Computed values

Task: estimate the r2SCAN meta-GGA result for Ta₃Os₂ in Cmm2, orthorhombic.
Answer: formation energy -0.4 eV/atom

Q: What does r2SCAN meta-GGA give for the (100) facet of Ba₂CrO₅ in C2/m, monoclinic (terminated by O over Cr)?
A: The outer atoms move out from slab middle (O) is -0.15 Å.

Task: estimate the N12-SX result for MgCeRu₂P₂ in P3̄m1, trigonal.
Answer: calculated band gap 0.0 eV

Task: estimate the r2SCAN meta-GGA result for CaCoAs in P4/nmm, tetragonal.
Answer: electrons per atom (filled shells, Co 3d) 7.9, band centre from the valence band top (filled shells, Co 3d) -2.04 eV, electrons per atom (filled shells, As 4s) 1.7, band centre from the valence band top (filled shells, As 4s) -11.50 eV, electrons per atom (filled shells, As 4p) 4.5 and band centre from the valence band top (filled shells, As 4p) -3.55 eV